{"compound": "AgCuBeSiTe4", "space_group": "I-4", "method": "r2SCAN+rVV10", "total spin moment per formula unit [μB]": 0.00}
{"compound": "hexagonal Zr2TlAsSe2", "space_group": "P-6m2", "method": "r2SCAN+rVV10", "net magnetic moment [μB per formula unit]": 0.00}
{"compound": "tetragonal Ta5C4 (tantalum carbide)", "space_group": "I4/m", "method": "PBE", "net moment [μB/formula unit]": 0.00}
{"compound": "PdPuO4", "space_group": "P21/c", "method": "r²SCAN", "net magnetic moment [μB per formula unit]": 0.00}